Q: What does r²SCAN, quasi-harmonic to first order, at constant pressure, with the electrons' part, if any give for GaRuO4 [P21/c]?
A: The heat capacity at constant pressure at 300 K by r2SCAN is 111.0 J/(mol K).

Q: What does PBEsol+DMFT give for CoGeSi [P21/m, No. 11]?
A: The electronic heat capacity coefficient γ is 2.289 mJ/(mol K²).